First-principles data

* Mg3 Se1 Te2 (P3m1): GGA-PBEsol unit-cell volume (6 atoms) 185.0 Å³
* Al1 Fe1 Ga1 (I4mm): LDA unit-cell volume (6 atoms) 72.97 Å³
* Hf1 Ti1 V4 (F4̄3m): r²SCAN unit-cell volume 371.7 Å³, number of formula units Z 4
* GeSnC2 (P3m1): r²SCAN unit-cell volume 233.1 Å³, number of formula units Z 4
* CoCu (P2/m): GGA-PBEsol unit-cell volume 65.17 Å³, number of atoms in the cell 6, volume per atom 10.86 Å³
* S2 Se4 Sn2 Zr1 (Cm): optPBE-vdW unit-cell volume (Z = 2) 480.3 Å³, volume per atom 26.69 Å³
* NaOH·H₂O (P2₁/c): r2SCAN+rVV10 unit-cell volume (24 atoms) 202.8 Å³
* Ca12Pd6Sn (Im-3): r²SCAN unit-cell volume (Z = 2) 1074 Å³
* Al1 Ga1 O6 Y2 (P2₁/c): MACE-MPA-0+D3(BJ) (machine-learned potential) unit-cell volume 214.6 Å³, number of atoms in the cell 20
* W2NbCN2 (Imm2): HSE unit-cell volume (Z = 4) 263.9 Å³, volume per atom 11.00 Å³
* Ag2 Au1 In1 (P4/mmm): GGA-PBEsol unit-cell volume 71.18 Å³, number of formula units Z 1
* Cu2 Sb1 Y1 (P6₃/mmc): PET-OMat-S (machine-learned potential) unit-cell volume (8 atoms) 152.4 Å³
* L12 NbRh₃: r²SCAN unit-cell volume 57.80 Å³, number of formula units Z 1, volume per atom 14.45 Å³
* Fe1 H1 O5 S1 (P1̄): r2SCAN+U+rVV10 unit-cell volume 167.4 Å³, number of atoms in the cell 16, volume per atom 10.46 Å³
* Br3 Cl3 Cs2 Pb2 (P4̄m2): GGA-PBE unit-cell volume 405.4 Å³, number of formula units Z 1
* P2 Ta1 V1 (Pmc2₁): r2SCAN+SOC unit-cell volume (Z = 2) 118.5 Å³, volume per atom 14.81 Å³
* As2 Se3 (C2/m): MACE-MPA-0+D3(BJ) (machine-learned potential) unit-cell volume 485.6 Å³, number of atoms in the cell 20
* ScNbSi2 (Amm2): PET-OMat-S (machine-learned potential) unit-cell volume 136.3 Å³, number of formula units Z 2
* Br4 Cl2 Pt1 Tl2 (I4/mmm): PET-OMAD-S (machine-learned potential) unit-cell volume 497.6 Å³, number of formula units Z 2
* chalcopyrite LiGaSe₂: PET-OMAD-S (machine-learned potential) unit-cell volume 368.1 Å³, number of atoms in the cell 16
* BaCaSb (P4/nmm): HSE unit-cell volume 224.1 Å³, number of formula units Z 2
* Ba1 Ca1 O6 Sn2 (P4/mmm): MACE-MPA-0 (machine-learned potential) unit-cell volume 140.4 Å³, number of atoms in the cell 10, volume per atom 14.04 Å³
* Cl1 H2 O2 Tm1 (P2₁/m): GGA-PBE unit-cell volume (Z = 2) 143.3 Å³
* TiAgAl2 (Fm-3m): GGA-PBE unit-cell volume 263.4 Å³, number of atoms in the cell 16